{"compound": "pyrite-type MnTe2", "space_group": "Pa-3", "method": "r2SCAN+rVV10", "absolute value of the spin moment μS at the Mn site (SOC included) [μ_B]": 4.35}
{"compound": "Y6RhO12", "space_group": "#148", "method": "r²SCAN", "distance between the nearest rhodium and oxygen atoms [angstrom]": 1.95, "distance between the nearest yttrium and oxygen atoms [angstrom]": 2.18}
{"compound": "In4GaP2Sb3", "space_group": "#160", "system": "(0001) biaxial strain, ε∥ = +2.4%, ε⊥ = 0", "method": "PET-OMat-S (machine-learned potential)", "lowest zone-center optical phonon frequency (negative if imaginary) [1/cm]": 26.78}
{"compound": "Mg6PdO8", "space_group": "#225", "method": "r²SCAN", "volume per atom [Å3/atom]": 10.0}
{"compound": "Pd(001) on Nb2O5(100) (B-type pentoxide structure)", "method": "r2SCAN+rVV10 with HSE06 band edges", "Schottky barrier to the conduction band [eV]": 0.600}
{"compound": "rubidium hexafluorotantalate", "space_group": "#148", "method": "r2SCAN shifted to the HSE06 gap", "refractive index in the long-wavelength limit": 1.49, "ε∞": 2.22, "index of refraction at 589 nm": 1.50, "birefringence Δn at long wavelengths": 0.014, "Δn(589 nm)": 0.014, "Abbe number (νd)": 74}
{"compound": "Rh2PdPt3", "space_group": "#123", "method": "r2SCAN + spin-orbit coupling", "magneto-crystalline anisotropy energy density K_MCA [MJ/m³]": 3.84}
{"compound": "Cd3Zn2Se2Te3", "space_group": "#44", "method": "GGA-PBEsol", "volume per atom [Å3/atom]": 29.1}
{"compound": "hexagonal Zr5Ge3(10-10)/tetragonal SnO(001)", "method": "r2SCAN+rVV10", "shortest nearest-neighbor distance across the interface [angstrom]": 2.95, "dipole potential step across the interface [eV]": -0.264}
{"compound": "Mg2InSn2", "space_group": "#127", "method": "r²SCAN", "volume per atom [Å3/atom]": 25.1}
{"compound": "ErHCl", "system": "sheet, two layers, turned 180°, Cl over Cl", "method": "r2SCAN+D3(BJ)", "near-Fermi-level density of states (DOS, window half-width ≈ 0.2 eV) [states/eV per atom]": 2.080, "spin polarization near the Fermi level [%]": -97.16, "maximum local spin moment [μ_B]": 2.789, "adhesion energy between the two layers [J/m^2]": 0.161}
{"compound": "Ba4LaMn3O12", "space_group": "R-3m", "system": "at 300 K", "method": "r2SCAN+U", "remark": "metallic, and in good metals electrons carry most of the heat; the lattice part leaves out scattering by electrons, so may be too high", "κL ∥ a (within one 100 nm grain) [W/mK]": 1.2, "b-axis lattice thermal conductivity of a single 100 nm grain [W/mK]": 1.2, "lattice contribution to the thermal conductivity along c within one grain of size 100 nm [W/mK]": 1.3}